Calculated properties

Within r2SCAN, Tm6Mn23 (space group Fm-3m) is found to have a unit cell volume of 2001 Å³ and a number of formula units Z of 4.
Within r2SCAN, delta′-NbN (space group P63/mmc) is found to have a unit cell volume (Z = 2) of 42.61 Å³ and a volume per atom of 10.65 Å³.
Pd₄SnSb (space group P4mm) was studied in PBEsol, where its unit cell volume (Z = 1) equals 104.2 Å³.
Within r2SCAN, Y2Zr3N6 (space group C2/m) is found to have a unit cell volume (22 atoms) of 310.6 Å³ and a volume per atom of 14.12 Å³.
Within PBEsol, Co₂NBr (space group P4̄m2) is found to have a unit cell volume (4 atoms) of 54.46 Å³.
Mg2NiAg (space group Fm-3m) was studied in PBEsol, where its unit cell volume (16 atoms) equals 251.0 Å³ and its volume per atom equals 15.69 Å³.
MgZn₅O₆ (space group P3̄m1) was studied in mBEEF (remark: doubtful: the cell isn't fully relaxed), where its unit cell volume (12 atoms) equals 118.1 Å³ and its volume per atom equals 9.838 Å³.
Within LDA, In4AlP3As2 (space group Cm) is found to have a unit cell volume (20 atoms) of 496.6 Å³ and a volume per atom of 24.83 Å³.
Within r2SCAN, TiSiS (space group P4/nmm) is found to have a unit cell volume (6 atoms) of 89.28 Å³ and a volume per atom of 14.88 Å³.
Within r2SCAN+rVV10, KPdAlCl6 (space group P21/m) is found to have a unit cell volume (18 atoms) of 479.0 Å³ and a volume per atom of 26.61 Å³.
Within SevenNet-l3i5 (machine-learned potential), BaCuGa (space group P6̄m2) (remark: doubtful: it relaxed to a cell whose proportions differ from the given one's by over 8%) is found to have a unit cell volume of 81.56 Å³ and a number of atoms in the cell of 3.
Cu₇AgIn (space group Imm2) was studied in MACE-MPA-0 (machine-learned potential), where its unit cell volume (Z = 2) equals 248.1 Å³.
Cs₁₁BaYZr₅As₁₂ (space group P1) was studied in r2SCAN, where its unit cell volume (30 atoms) equals 1205 Å³.
Within HSE06+D3, GaSF (space group Amm2) is found to have a unit cell volume (Z = 2) of 123.8 Å³ and a volume per atom of 20.64 Å³.
In₂Ga₂SeTe₃ (space group Fmm2) was studied in MACE-MPA-0 (machine-learned potential), where its unit cell volume equals 976.5 Å³ and its number of atoms in the cell equals 32.
Within PBEsol, Pb₃SnO (space group Pm3̄m) is found to have a unit cell volume (Z = 1) of 124.5 Å³.